Simulation summary

ordered Mg0.5Zn0.5S [#186]; DFT-r2SCAN; density: 3.31 g/cm³; energy above competing phases: 99 meV/atom; cohesive energy: 3.50 eV/atom
SrAl2GeO6 [Cmcm]; DFT-r2SCAN; density: 4.21 g/cm³; cohesive energy: 5.87 eV/atom